Simulation summary

r²SCAN+rVV10 gives Bi28Pb11Sr28K4 (P23, #195) a magnetic moment per formula unit of 0.00 μB.